Computed values

W2Ta2Zr3HfSi4 (No. 6) was studied in MACE-MPA-0 (machine-learned potential), where its unit cell volume equals 207.1 Å³ and its number of formula units Z equals 1.
Within PET-MAD-S 1.6 (machine-learned potential), VTe4 (No. 124) is found to have a unit cell volume (10 atoms) of 291.0 Å³.
GaPt3Ca2 (No. 166) was studied in DFT (r2SCAN), where its unit cell volume (hexagonal axes) equals 332.6 Å³, its number of atoms in the cell equals 18 and its volume per atom equals 18.48 Å³.
Within DFT (PBE), Zr2BiLiO6 (No. 123) is found to have a unit cell volume of 141.1 Å³ and a number of atoms in the cell of 10.
Within DFT (PBEsol), Cs2K2Zn4Sb3P (Cm) is found to have a unit cell volume of 746.2 Å³ and a number of formula units Z of 2.
TiMg6O8 (No. 225) was studied in r2SCAN+rVV10, where its unit cell volume equals 594.0 Å³, its number of atoms in the cell equals 60 and its volume per atom equals 9.900 Å³.
Within DFT (r2SCAN), ZnRhYSi2 (No. 119) is found to have a unit cell volume (Z = 2) of 164.0 Å³.
Within DFT (LDA), Al4Se3O2 (No. 12) is found to have a unit cell volume (Z = 2) of 281.2 Å³ and a volume per atom of 15.62 Å³.
TaKO2 (No. 160) was studied in DFT (r2SCAN), where its unit cell volume (hexagonal axes, Z = 3) equals 151.2 Å³.
Within MACE-MPA-0+D3(BJ) (machine-learned potential), Al2GaBN4 (No. 38) is found to have a unit cell volume (32 atoms) of 410.8 Å³.
Cu3NiLa2 (No. 25) was studied in BEEF-vdW, where its unit cell volume equals 126.1 Å³ and its number of atoms in the cell equals 6.
Co7MgO8 (No. 8) was studied in PBE+U, where its unit cell volume (Z = 2) equals 389.1 Å³.
Within DFT (r2SCAN), TaSc2LiO6 (No. 146) is found to have a unit cell volume (hexagonal axes) of 345.8 Å³ and a number of formula units Z of 3.
Al2SiO5 (No. 11) was studied in DFT (r2SCAN), where its unit cell volume equals 175.2 Å³ and its number of formula units Z equals 2.
Within DFT (r2SCAN), 33R-SiC is found to have a unit cell volume (hexagonal axes, Z = 33) of 681.4 Å³.
Within r2SCAN+rVV10, MgAlInGeO6 (R3) is found to have a unit cell volume (hexagonal axes, Z = 3) of 302.2 Å³.